Compound & Space group & System & Functional & Remark & E$_{surf}$ [J m-2] \\
\hline
Zr-Tc-Zn compound Zr$_3$Tc$_2$Zn & P-3m1 & (11-20) surface & r²SCAN & - & 2.1 \\
Cd$_4$GeS$_6$ & Cc & (0 0 1) surface & r²SCAN & - & 0.5 \\
Nd7ThRu8O24 & Pm & (11-1) surface & r²SCAN & - & 1.7 \\
ScSi (scandium silicide) & I4$_1$/amd & (1 1 0) surface & r²SCAN & - & 1.3 \\
Cl$_6$Rb$_2$Te & I4/m & (1 0 1) surface, 11.8 Å film & WC & doubtful: it includes the strain energy of another functional's geometry & 0.0 \\
HfP2 & Pnma & (100) surface, ending in P over P and Hf & r²SCAN & - & 1.4 \\
As$_2$CaO$_6$ & P-31m & (10-10) surface, terminated by a half layer of CaO$_2$ over As & r²SCAN & - & 1.2 \\
LiSb3O4Cl2 & Amm2 & (110) surface, 3.7 Å film & GGA-PBEsol & - & 0.4 \\
Ir-Ni compound Ir$_3$Ni & I4/mmm & (1 0 0) surface, 5.6 Å film & GGA-PBEsol & - & 3.1 \\
Mo$_3$Al$_2$C (molybdenum aluminum carbide) & P4$_1$32 & (0 0 1) surface, 6.8 Å film & PET-OMAD-S (machine-learned potential) & - & 2.6 \\
BaNiZrS₃(001) surface & Cmcm & terminated by a half layer of BaNiS over S & r²SCAN & - & 0.7 \\
BaMgMn2O6 & P-31m & (0001) surface & r²SCAN & - & 0.8 \\
Ag2InGaO4 & P-3m1 & (10-10) surface, ending in AgO2 over InGa & r²SCAN & - & 0.6 \\
CuSbS & Pnma & (010) surface, 7.9 Å film & SevenNet-0 (machine-learned potential) & - & 0.2 \\
Cu3FeS4 & I-42m & (312) surface & r²SCAN & - & 0.7 \\
As$_2$S$_2$Te & Cc & (2 0 1) surface & r²SCAN+rVV10 & - & 0.2 \\
YScGe2 & Pmc21 & (010) surface, 16.7 Å film & HSE12 & doubtful: it includes the strain energy of another functional's geometry & 1.6 \\
Sc-Au-Al compound ScAu$_2$Al & Fm-3m & (3 3 1) surface & r²SCAN & - & 1.2 \\
SbTeTi & P4/nmm & (1 0 0) surface & r²SCAN & - & 0.3 \\
Ta-W-Mo compound TaW$_2$Mo$_2$ & R-3m & (10-11) surface, 11.2 Å film & EAM (force field) & - & 2.9 \\
Hf-Ir-Cu compound HfIrCu & Imma & (1 1 0) surface & r²SCAN & - & 2.1 \\
CFeNa$_3$O$_7$P & P2$_1$/m & (0 1 0) surface, terminated by a half layer of Na over O & r²SCAN+U & - & 0.5 \\
Cu$_3$PSe$_4$ & Pmn2$_1$ & (1 0 0) surface, terminated by a half layer of Cu$_2$Se$_2$ over CuPSe$_2$ & r²SCAN & - & 0.4 \\
Pd3Pb2Se2 & R-3m & (10-11) surface, ending in half a plane of PdPb over Se & r²SCAN & - & 0.7 \\